Simulation summary

DFT-PBEsol predicts that Pb₂MnVO₆ (P2₁/m) has a theoretical density of 6.95 g/cc.
r2SCAN+rVV10 gives BiAu₃I₄Br₂ (P1̄) a net magnetic moment μ of 0.00 Bohr magnetons per atom.